Crystal & Symmetry & System & Functional & Remark & Result \\
\hline
NaBH4 & P42/nmc & interstitial Li & DD-RSH-CAM & further charges may be stable & charge-state transition level (1+/0) referenced to the VBM 7.80 eV; charge-state transition level (1+/0) under the CBM 2.14 eV \\
potassium mercury oxide K2HgO2 & I4/mmm, tetragonal & electrons & HSE06 + SOC & - & peak relaxation-time-normalized power factor at 300 K 19 ×10¹⁰ W/(m K² s); peak relaxation-time-normalized power factor at 600 K 36 ×10¹⁰ W/(m K² s); peak relaxation-time-normalized power factor at 900 K 52 ×10¹⁰ W/(m K² s) \\